DFT results

crystal; symmetry; method; result; lab value
ZnCoO₃; P1̄, #2; r2SCAN+U; highest spin moment in any atom-centred sphere 0.92 μ_B; -
WNi₄Pt₅; P4/mmm, #123; r2SCAN; highest spin moment in any atom-centred sphere 0.98 μ_B; -
NaBiMnCl6; P-31c; r2SCAN+U+rVV10; highest spin moment in any atom-centred sphere 4.50 μ_B; -
CeCoC₂; Cc, #9; r2SCAN; "highest spin moment in any atom-centred sphere 0.68 μ_B; E(best non-AM order) − E(best AM order) -10 meV per magnetic atom"; -
FeAu2; C2/m; r2SCAN; highest spin moment in any atom-centred sphere 3.14 μ_B; -
NiAl2Se4; R-3m; r2SCAN+rVV10; highest spin moment in any atom-centred sphere 1.35 μ_B; -
TlPdUSe₃; Cmcm, #63; r2SCAN+rVV10; highest spin moment in any atom-centred sphere 1.68 μ_B; -
FeBON; Pmc21; r2SCAN; highest spin moment in any atom-centred sphere 3.18 μ_B; -
CaScMg; P4/nmm; r2SCAN; highest spin moment in any atom-centred sphere 0.29 μ_B; -
CuFe₂Cl₈; C2/m, #12; r2SCAN+U+rVV10; highest spin moment in any atom-centred sphere 3.84 μ_B; -
Ba₅Yb₈Zn₄O₂₁; I4/m, #87; r2SCAN; "highest spin moment in any atom-centred sphere 0.92 μ_B; average spin splitting in the highest 1 eV of occupied states 0.013 eV; mean spin splitting ⟨ΔEs⟩ of the empty bands (lowest 1 eV) 0.006 eV; E(best non-AM order) − E(best AM order) -0.1 meV per magnetic atom"; -
Co₃RhGa₄; Pmmm, #47; r2SCAN; highest spin moment in any atom-centred sphere 0.89 μ_B; -
Ce2MnO2Te2; C2/m; r2SCAN; highest spin moment in any atom-centred sphere 3.94 μ_B; -
TiAuGa; P6₃/mmc, #194; r2SCAN; "highest spin moment in any atom-centred sphere 0.90 μ_B; E(best non-AM order) − E(best AM order) -30 meV per magnetic atom"; -
Li₂AuVO₂; P3̄m1, #164; r2SCAN; highest spin moment in any atom-centred sphere 1.50 μ_B; -
K₃PuSb₂Se₆; C2/m, #12; r2SCAN+rVV10; highest spin moment in any atom-centred sphere 4.83 μ_B; -
Cr₂NiIr; P4/mmm, #123; r2SCAN; "highest spin moment in any atom-centred sphere 2.51 μ_B; average spin splitting in the highest 1 eV of occupied states 0.171 eV; mean spin splitting ⟨ΔEs⟩ of the empty bands (lowest 1 eV) 0.18 eV; maximal spin polarization P of the charge current 30 %; E(best non-AM order) − E(best AM order) 145 meV per magnetic atom"; -
Bi2RuO6; C2/m; r2SCAN; highest spin moment in any atom-centred sphere 0.64 μ_B; -
CoV4S8; P63/mmc; r2SCAN; "highest spin moment in any atom-centred sphere 2.13 μ_B; E(best non-AM order) − E(best AM order) -1.0 meV per magnetic atom"; -
K₂CoSiO₄; Pca2₁, #29; r2SCAN+U; "highest spin moment in any atom-centred sphere 2.49 μ_B; average spin splitting in the highest 1 eV of occupied states 0.001 eV; mean spin splitting ⟨ΔEs⟩ of the empty bands (lowest 1 eV) 0.001 eV"; -
LiTlFe2Cl8; C2/m; r2SCAN+U+rVV10; highest spin moment in any atom-centred sphere 3.89 μ_B; -
CuMnNbS₄; Imma, #74; r2SCAN; "highest spin moment in any atom-centred sphere 3.95 μ_B; average spin splitting in the highest 1 eV of occupied states 0.110 eV; mean spin splitting ⟨ΔEs⟩ of the empty bands (lowest 1 eV) 0.096 eV; maximal spin polarization P of the charge current 33 %; E(best non-AM order) − E(best AM order) 9.1 meV per magnetic atom"; -
CoCm7Cl12; R-3; r2SCAN+U+rVV10; highest spin moment in any atom-centred sphere 6.67 μ_B; -
Sr2CuO3; Immm; r2SCAN; highest spin moment in any atom-centred sphere 0.46 μ_B; ordered moment 0.06 μB (for Cu)